{"compound": "Cu₂HgSiS₄", "space_group": "I4̄2m", "method": "r2SCAN", "Vzz at the S nucleus [×10²¹ V/m²]": 8.42, "ηQ(S)": 0.63, "magnitude of CQ(S) [MHz]": 14.1, "max. NQR freq. (S) [MHz]": 7.52}